Simulation summary

| formula | space group | theory | result |
|---|---|---|---|
| B2 NiAl | Pm-3m | BLYP | unit cell volume 24.96 Å³; number of formula units Z 1 |
| Mn1 Ni1 Zn2 | Fm3̄m, no. 225 | DFT-r2SCAN | unit cell volume (16 atoms) 202.9 Å³ |
| Cd3 Te4 Zn1 | C2/m, no. 12 | PET-OMAD-S (machine-learned potential) | unit cell volume 413.7 Å³; number of atoms in the cell 16; volume per atom 25.86 Å³ |
| Al2 Ca3 | P4₂/mnm, no. 136 | DFT-r2SCAN | unit cell volume (Z = 4) 577.6 Å³ |